{"formula": "Hf2Zr6Pd3Ag", "sg": "P4/mmm", "xc": "r²SCAN", "bulk modulus B [GPa]": 126}